When CoNi [R-3m] (double counting: fixed, kelvin: 600) is calculated with PBEsol+DMFT at 600 K with a fixed double counting, the magnetic ions' share of the states at the poorer edge of the gap by DMFT, taken as 0 if there is no gap or a wide band sets it is 0.0 %.

When SrCoO2 [Cmcm] (double counting: following, kelvin: 600) is calculated with PBEsol+DMFT at 600 K, the magnetic ions' share of the states at the poorer edge of the gap by DMFT, taken as 0 if there is no gap or a wide band sets it is 0.0 % and the mean lasting moment of the Co atoms by DMFT is 2.8 μB.